Computed values

[r2SCAN] IrZnGe in P4/nmm: E_f = -0.25 eV/atom
[r2SCAN+rVV10] SiP2O7 in P21/c: net spin moment = 0.00 Bohr magnetons per atom
[r2SCAN] ZrSrNSF in P4/nmm: ρ = 4.18 g/cc, energy above the lowest-energy combination of other phases = 35 meV/atom, cohesive energy Ec = 5.94 eV/atom
[rVV10] Pb2SrO2I2 in C2/m, biaxially strained by +3% in the (001) plane, cell otherwise fixed: lowest zone-center optical phonon frequency (negative if imaginary) = 33.33 cm^-1
[r2SCAN] SrPtCu2 in R3m: L* (CIELAB colour) = 74, a* = -1, CIELAB yellow-blue coordinate b* = 1, chroma C* = 2
[r2SCAN+rVV10] UAg2Sr2Se5 in C2/m: electron density-of-states effective mass = 6.6 m₀, 300 K effective density of conduction-band states NC = 4.2e+20 cm^-3, energy offset of the next same-spin conduction band = 0.23 eV, hole mass = 1.6 m₀, density of states effective mass of holes = 2.6 m₀, valence-band effective DOS at 300 K = 1.1e+20 cm^-3
[r2SCAN with HSE06 band edges] ScInB2O6 in R-3, point defect V(B), at the chemical potential limit most favorable to the defect: defect formation energy ΔHD,q (q = +3, EF = EV) = 1.47 eV, defect formation energy ΔHD,q (q = +2, EF = EV) = 1.31 eV, defect formation energy ΔHD,q (q = +1, EF = EV) = 2.52 eV, defect formation energy ΔHD,q (q = 0, EF = EV) = 5.15 eV, defect formation energy ΔHD,q (q = -1, EF = EV) = 7.54 eV, defect formation energy ΔHD,q (q = -2, EF = EV) = 10.29 eV
[r2SCAN] SnIn5Y6 in Immm: E_f = -0.60 eV/atom